First-principles data

When Ag$_5$Ni$_4$ in #139 (fixed Ni$_4$Cu$_5$ cell) is calculated with PBEsol+DMFT, the electronic specific-heat coefficient γ is 26.163 mJ/(mol K²).
When V$_3$Zr$_2$Si in #194 is calculated with r²SCAN, the E above hull is 93 meV per atom, the atomization energy per atom is 5.33 eV/atom, the total DOS at the Fermi energy is 0.63 per eV per atom, the bare Sommerfeld coefficient is 8.88 mJ/(mol K²) and the mass per unit volume is 6.01 g/cm3.
When Pt$_4$MnW in #123 is calculated with r²SCAN, the E above hull is 43 meV per atom, the atomization energy per atom is 6.08 eV/atom, the total DOS at the Fermi energy is 0.50 per eV per atom, the bare Sommerfeld coefficient is 7.14 mJ/(mol K²), the mass per unit volume is 18.71 g/cm3 and the heat of formation with spin-orbit effects included is -0.405 eV/atom.
We ran r²SCAN on Fe$_2$NbSc in #225 and found that its E above hull is 173 meV per atom, its atomization energy per atom is 4.90 eV/atom, its total DOS at the Fermi energy is 0.62 per eV per atom, its bare Sommerfeld coefficient is 5.88 mJ/(mol K²) and its mass per unit volume is 6.96 g/cm3.
We ran r²SCAN on InAu$_2$AgMg$_2$Y$_3$ in #38 and found that its E above hull is 0.0 meV per atom, its atomization energy per atom is 3.77 eV/atom, its total DOS at the Fermi energy is 0.63 per eV per atom, its bare Sommerfeld coefficient is 13.41 mJ/(mol K²), its mass per unit volume is 7.53 g/cm3 and its heat of formation with spin-orbit effects included is -0.689 eV/atom.
When GaBa$_3$I$_2$ in #12 is calculated with r²SCAN+rVV10, the E above hull is 39 meV per atom, the atomization energy per atom is 3.33 eV/atom, the total DOS at the Fermi energy is 0.36 per eV per atom, the bare Sommerfeld coefficient is 5.04 mJ/(mol K²), the mass per unit volume is 4.66 g/cm3 and the heat of formation with spin-orbit effects included is -1.221 eV/atom.
We ran a learned potential, harmonic, at constant volume, on a structure that the potential relaxed and DFT didn't on NbCrO$_4$ in #18 and found that its harmonic vibrational heat capacity at T = 298 K using a machine-learning force field (MLFF) is 108.6 J/(mol K).
We ran r²SCAN on Ir$_2$Te$_3$ in #167 and found that its E above hull is 55 meV per atom, its atomization energy per atom is 4.47 eV/atom, its total DOS at the Fermi energy is 0.05 per eV per atom, its bare Sommerfeld coefficient is 0.65 mJ/(mol K²), its mass per unit volume is 10.93 g/cm3 and its heat of formation with spin-orbit effects included is -0.232 eV/atom.
We ran r²SCAN on MgCu2Au8 in C2/m and found that its E above hull is 13 meV per atom, its atomization energy per atom is 3.52 eV/atom, its total DOS at the Fermi energy is 0.28 per eV per atom, its bare Sommerfeld coefficient is 7.4 mJ/(mol K²), its mass per unit volume is 15.87 g/cm3 and its heat of formation with spin-orbit effects included is -0.170 eV/atom.
When CaMn2PN in Cmcm is calculated with r²SCAN, the molar heat capacity at constant volume at 50 K is 14.0 J/(mol K), the molar heat capacity at constant volume at 100 K is 51.0 J/(mol K), the molar heat capacity at constant volume at 200 K is 91.5 J/(mol K), the molar heat capacity at constant volume at 298 K is 106.5 J/(mol K), the molar heat capacity at constant volume at 600 K is 119.5 J/(mol K) and the molar heat capacity at constant volume at 1000 K is 122.5 J/(mol K).
We ran r²SCAN+rVV10 on PtH2Cl6 in C2/c and found that its molar heat capacity at constant volume at 50 K is 67.5 J/(mol K), its molar heat capacity at constant volume at 100 K is 119.7 J/(mol K), its molar heat capacity at constant volume at 200 K is 170.1 J/(mol K), its molar heat capacity at constant volume at 298 K is 189.0 J/(mol K), its molar heat capacity at constant volume at 600 K is 203.4 J/(mol K) and its molar heat capacity at constant volume at 1000 K is 211.5 J/(mol K).
We ran r²SCAN on Sn$_2$In$_3$Sr$_2$ in #12 and found that its E above hull is 43 meV per atom, its atomization energy per atom is 2.98 eV/atom, its total DOS at the Fermi energy is 0.28 per eV per atom, its bare Sommerfeld coefficient is 4.62 mJ/(mol K²), its mass per unit volume is 5.98 g/cm3 and its heat of formation with spin-orbit effects included is -0.509 eV/atom.